First-principles data

monoclinic C₁₂H₈AuN₅O₃ in C2 ((001) plane strained biaxially by -1.5%) was studied in rVV10, where its hole effective mass (harmonic mean over directions) equals 2.217 m0, its strain energy per atom equals 0.828 meV/atom and its mean in-plane normal stress in the tension-positive convention equals -0.531 GPa.
Within HSE06 + SOC, the Zn<sub>x</sub>Cd<sub>1−x</sub>Te (x = 0.9375)/Cd<sub>x</sub>Mg<sub>1−x</sub>Se (x = 0.0625) heterojunction grown on InP(001) is found to have an E<sub>c</sub>(Cd<sub>0.0625</sub>Mg<sub>0.9375</sub>Se) - E<sub>c</sub>(Zn<sub>0.9375</sub>Cd<sub>0.0625</sub>Te) of -0.475 eV, an E<sub>v</sub>(Zn<sub>0.9375</sub>Cd<sub>0.0625</sub>Te) - E<sub>v</sub>(Cd<sub>0.0625</sub>Mg<sub>0.9375</sub>Se) of 1.867 eV, a calculated E<sub>g</sub>(Zn<sub>0.9375</sub>Cd<sub>0.0625</sub>Te) of 1.930 eV and a calculated E<sub>g</sub>(Cd<sub>0.0625</sub>Mg<sub>0.9375</sub>Se) of 3.323 eV.
BaSnTeO6 in P312 (at 300 K) was studied in r²SCAN, where its intragrain lattice thermal conductivity along a for a grain size of 100 nm equals 5.8 W m⁻¹ K⁻¹, its κ<sub>L</sub> along b in a single 100 nm grain equals 5.8 W m⁻¹ K⁻¹ and its lattice thermal conductivity along the c axis within a single 100 nm grain equals 2.6 W m⁻¹ K⁻¹.
Within r²SCAN, Ca<sub>3</sub>Mg<sub>2</sub>Ag in Cmmm, orthorhombic is found to have a Fermi-level DOS projected onto Ca 3d orbitals (per eV per Ca atom) of 0.86 and a Fermi-level DOS projected onto Ag 4d orbitals (per eV per Ag atom) of 0.031.
Within r2SCAN+DMFT at 600 K with a fixed double counting, paramagnetic, FeAl<sub>6</sub> in Cmcm, orthorhombic is found to have a calculated paramagnetic-phase band gap from dynamical mean-field theory of 0.0 eV, a m*/m<sub>DFT</sub> from DMFT of 1.11, a linear specific-heat coefficient γ (DMFT, per f.u.) of 5.4 mJ/(mol K²), a largest unscreened (instantaneous) local moment along one axis within DMFT of 1.59 μ_B and a largest long-time local moment (z component, paramagnetic DMFT) of 0.09 μ_B.
Conduction electrons in ordered SnSe<sub>0.5</sub>S<sub>1.5</sub> in Pm, monoclinic was studied in r2SCAN + SOC, where its peak thermoelectric power factor per relaxation time at 300 K equals 16 ×10¹⁰ W/(m K² s), its peak thermoelectric power factor per relaxation time at 600 K equals 44 ×10¹⁰ W/(m K² s) and its peak thermoelectric power factor per relaxation time at 900 K equals 73 ×10¹⁰ W/(m K² s).
CoNi<sub>3</sub>Al<sub>4</sub> in Pmmm, orthorhombic ((100)-plane biaxial strain: +1%) was studied in r²SCAN, where its distance from Al to its farthest first-shell neighbor equals 2.499 angstrom and its ε<sub>zz</sub> (z normal to the (100) plane) equals -1.028 %.
Within r2SCAN+rVV10, TcC<sub>3</sub>O<sub>3</sub>Cl in I-43m, cubic is found to have an electron effective mass m* of 3.20 m0.
Within vdW-DF3-opt2, δ-WN in P-6m2 (+2% biaxial strain in the (10-10) plane) is found to have a calculated band gap E<sub>g</sub> of 0.00 eV.
RaLu<sub>2</sub>F<sub>8</sub> in C2/m, monoclinic was studied in r²SCAN, where its electron effective mass at 26° from c* equals 0.52 m0 and its m<sub>e</sub>* perpendicular to that axis equals 0.54 m0.
Within PBEsol+DMFT at 600 K with a fixed double counting, paramagnetic, ZrNiP<sub>2</sub> in P4/nmm, tetragonal is found to have a calculated paramagnetic-phase band gap from dynamical mean-field theory of 0.0 eV, a m*/m<sub>DFT</sub> from DMFT of 1.11, a linear specific-heat coefficient γ (DMFT, per f.u.) of 2.5 mJ/(mol K²), a largest unscreened (instantaneous) local moment along one axis within DMFT of 0.96 μ_B and a largest long-time local moment (z component, paramagnetic DMFT) of 0.05 μ_B.
a Sr<sub>0.9</sub>Ta<sub>0.1</sub>O<sub>1.15</sub>/4H-SiC stack was studied in dielectric-dependent PBE0 (remark: a learned potential made the glass), where its calculated E<sub>g</sub> of the dielectric equals 4.391 eV.
TiNiAu in I4mm, tetragonal was studied in r²SCAN, where its abs(C<sub>Q</sub>) for Ni equals 12.4 MHz and its highest zero-field quadrupole resonance frequency of the Ni nuclei equals 6.22 MHz.
Within r²SCAN, K<sub>3</sub>Ru<sub>2</sub>O<sub>6</sub> in R3, rhombohedral is found to have a calculated band gap E<sub>g</sub> of 0.65 eV.
Within HSE06 + SOC, holes in Li<sub>8</sub>Pb<sub>3</sub> in R-3m, rhombohedral is found to have a S at carrier concentration 1e+18 cm⁻³ and T = 300 K of 1 uV/K, a S at carrier concentration 1e+19 cm⁻³ and T = 300 K of 1 uV/K and a S at carrier concentration 1e+20 cm⁻³ and T = 300 K of 1 uV/K.
Within r2SCAN+rVV10, the (10-11) surface of LaY3Rh3PtSbTe3 in R3m (remark: may be polar) is found to have a surface energy γ of 1.20 J m⁻².
Zr<sub>6</sub>MoWN<sub>12</sub> in Cm, monoclinic (uniaxial strain ∥ [010]: +1.5%) was studied in r²SCAN, where its distance from Mo to its farthest first-shell neighbor equals 1.884 angstrom and its ⟨ε<sub>⊥</sub>⟩ equals -0.322 %.
Cd2GeCl6 in P-31m was studied in r2SCAN+rVV10, where its formation enthalpy equals -1.24 eV/atom.
Within r2SCAN+rVV10, BaRh<sub>4</sub>Bi<sub>12</sub> in Im-3, cubic is found to have an interband part of Im ε(ω) at a photon energy of 3 eV of 16 and an interband part of Im ε(ω) at a photon energy of 5 eV of 6.4.
tetragonal BaNi2As2 in I4/mmm was studied in r²SCAN, where its reflectance at 450 nm equals 29 %, its reflectance at 550 nm equals 33 %, its reflectance at 633 nm equals 40 % and its reflectance at 650 nm equals 42 %.
orthorhombic CuS in Cmcm was studied in r²SCAN, where its interband part of Im ε(ω) at a photon energy of 3 eV equals 5.4 and its interband part of Im ε(ω) at a photon energy of 5 eV equals 8.2.
Within r²SCAN, Pd<sub>3</sub>Cd<sub>2</sub>In in Cmmm, orthorhombic is found to have a formation enthalpy of -0.51 eV/atom.
Within HSE, I on Te's site in Cs2Te2 in Pbam is found to have a charge-state transition level (+/0) referenced to the VBM of 0.76 eV, a charge-state transition level (+/0) under the CBM of 1.07 eV, a charge-state transition level (0/−) referenced to the VBM of 0.88 eV and a charge-state transition level (0/−) under the CBM of 0.95 eV.
CuAu<sub>6</sub>Zn<sub>2</sub> in P4<sub>2</sub>/mnm, tetragonal was studied in r²SCAN, where its number of electrons in occupied 3d states per Cu atom equals 9.8, its occupied Cu 3d band center relative to the Fermi level equals -2.57 eV, its number of electrons in occupied 5d states per Au atom equals 9.8, its occupied Au 5d band center relative to the Fermi level equals -4.71 eV, its number of electrons in occupied 3d states per Zn atom equals 10 and its occupied Zn 3d band center relative to the Fermi level equals -7.74 eV.
Within r²SCAN, Hg<sub>2</sub>PO<sub>3</sub>F in Ibam, orthorhombic is found to have a Fröhlich polaron constant α of conduction electrons of 2.40, an e⁻ polaron binding energy of 84 meV, a m*<sub>pol</sub> (electron) of 0.60 m0, a valence-band Fröhlich constant of 3.01, a polaron binding energy for holes of 106 meV and a m<sub>pol</sub> (holes) of 1.1 m0.
Within r²SCAN, Ti<sub>5</sub>AlSb<sub>3</sub> in P6<sub>3</sub>/mcm, hexagonal is found to have a g(E<sub>F</sub>) of 0.59 per eV per atom.
Within DFT-LDA, NbWS<sub>2</sub>Se<sub>2</sub> in P3m1, trigonal is found to have a density of states within about 0.4 eV of the Fermi energy of 0.381 states/eV per atom.
Within r2SCAN+rVV10, K<sub>2</sub>Cd<sub>2</sub>TeSe<sub>2</sub> in C2/m, monoclinic is found to have an electron effective mass m* along a direction tilted 18° from the reciprocal axis a* of 0.17 m0, a m<sub>e</sub>*[010] of 0.24 m0 and a m<sub>e</sub>* at 18° from c of 0.33 m0.
Mn<sub>7</sub>(PO<sub>4</sub>)<sub>6</sub> in P-1, triclinic was studied in r2SCAN+U, where its bulk modulus equals 75 GPa.
Hf in P63/mmc was studied in r²SCAN, where its closest Hf–Hf contact distance equals 3.15 angstrom.
Co<sub>3</sub>Ni<sub>3</sub>Pt in P6<sub>3</sub>/m, hexagonal was studied in r2SCAN + SOC, where its orbital moment of Co for c-axis magnetisation equals 0.071 μ_B, its orbital moment of Ni for c-axis magnetisation equals 0.037 μ_B and its Ni orbital moment for magnetization along the a axis equals 0.043 μ_B.
yavapaiite-type BaGe(PO<sub>4</sub>)<sub>2</sub> in C2/m, monoclinic was studied in r²SCAN, where its first-neighbor distance r(P–O) equals 1.51 angstrom, its first-neighbor distance r(Ge–O) equals 1.83 angstrom and its first-neighbor distance r(Ba–O) equals 2.77 angstrom.